Computed values

Task: estimate the HSE06 result for Fe<sub>8</sub>O<sub>9</sub> in P1.
Answer: magnetic moment per atom 0.0 μB/atom